Computed values

crystal, space group, system, theory, remark, result, expt.
rhombohedral ScSbSe3, R3m, "antisite Sb on the Se sublattice (Sb_Se), position 3a, x/a = 0, y/b = 0, z/c = 0.82", r²SCAN+rVV10 with HSE06 band edges, -, (-/0) CTL above the VBM 0.01 eV; (-/0) CTL below the CBM 1.23 eV, -
rhombohedral YBiO3, R3c, vacant O site (Va_O), DD-RSH-CAM, further charges may be stable, (0/2+) CTL above the VBM 2.89 eV; (0/2+) CTL below the CBM 2.17 eV, -
α-quartz GeO2, P3121, F on O's site next to a vacancy of O, HSE06, F_O–v_O(+3) may not be converged, (+/3+) CTL above the VBM 2.09 eV; (+/3+) CTL below the CBM 3.38 eV, -
Rb5LiO2Te, P4/mmm, N on O's site, HSE06, -, (0/+) CTL above the VBM 0.69 eV; (0/+) CTL below the CBM 1.26 eV, -
"a-O-La-Si (18.2 at.% La and 18.2 at.% Si, balance O)", -, "Gd-on-La substitution (Gd_La), arithmetic mean over sites", r2SCAN, the same calculation in HSE06 failed its lab check; a learned potential made the glass, (0/+) CTL above the VBM 0.27 eV; (-/0) CTL above the VBM 4.32 eV, -
zinc-blende GaAs, F-43m, Si on As's site, r²SCAN with HSE06 band edges, -, (-/0) CTL above the VBM 0.03 eV; (-/0) CTL below the CBM 1.32 eV, "GaAs (F-43m): defect level above the valence band 0.035 eV (for Si, simple acceptor), defect level above the valence band 35.2 meV, or 0.0352 eV (for Si, acceptor on As site, ground state)"
amorphous HfAl2O5, -, "interstitial Al, mean over sites", r2SCAN, the same calculation in HSE06 failed its lab check; a learned potential made the glass, (2+/3+) CTL above the VBM 3.55 eV; (+/2+) CTL above the VBM 3.30 eV; (+/3+) CTL above the VBM 3.43 eV, -
tetragonal Sr3Te2S, I4/mmm, interstitial S (S_i), r²SCAN+rVV10 with HSE06 band edges, further charges may be stable, (2-/0) CTL above the VBM 2.06 eV; (2-/0) CTL below the CBM 0.44 eV, -
monoclinic zirconium dioxide, P2_1/c, Mo at an interstitial site (Mo_i), r²SCAN with HSE06 band edges, further charges may be stable, (5+/6+) CTL above the VBM 0.70 eV; (5+/6+) CTL below the CBM 4.51 eV; (4+/5+) CTL above the VBM 1.62 eV; (4+/5+) CTL below the CBM 3.58 eV; (3+/4+) CTL above the VBM 2.03 eV; (3+/4+) CTL below the CBM 3.17 eV, -
hexagonal LaHPo, P-6m2, Mg-on-La substitution (Mg_La), r²SCAN with HSE06 band edges, -, (-/+) CTL above the VBM 1.12 eV; (-/+) CTL below the CBM 1.12 eV, -
orthorhombic Cd4Te3Se, Pmm2, "antisite Se on the Cd sublattice (Se_Cd), position 1a, x/a = 0, y/b = 0, z/c = 0", HSE06, further charges may be stable, (+/2+) CTL above the VBM 0.03 eV; (+/2+) CTL below the CBM 1.36 eV; (0/+) CTL above the VBM 0.28 eV; (0/+) CTL below the CBM 1.12 eV; (2-/0) CTL above the VBM 1.35 eV; (2-/0) CTL below the CBM 0.05 eV, -
Cu2HgSiS4, Pmn21, La on Hg's site, HSE06, further charges may be stable, (0/+) CTL above the VBM 1.62 eV; (0/+) CTL below the CBM 0.02 eV, -
monoclinic IrSbP, P2_1/c, Se-on-P substitution (Se_P), HSE06, further charges may be stable, (-/+) CTL above the VBM 0.90 eV; (-/+) CTL below the CBM 0.56 eV, -
orthorhombic YCuS2, Pnma, interstitial Y (Y_i), r²SCAN with HSE06 band edges, -, (2+/3+) CTL above the VBM 1.61 eV; (2+/3+) CTL below the CBM 1.06 eV; (+/2+) CTL above the VBM 2.06 eV; (+/2+) CTL below the CBM 0.61 eV; (0/+) CTL above the VBM 2.53 eV; (0/+) CTL below the CBM 0.14 eV, -
SrZn2As2, P-3m1, Zn on As's site, r²SCAN with HSE06 band edges, -, (2-/-) CTL above the VBM 0.97 eV; (2-/-) CTL below the CBM 0.18 eV, -
monoclinic Mg6Se5S, C2/m, "Li-on-Mg substitution (Li_Mg), Wyckoff position 8j (0.24, 0.34, 0.75)", r²SCAN with HSE06 band edges, further charges may be stable, (-/0) CTL above the VBM 0.13 eV; (-/0) CTL below the CBM 2.65 eV, -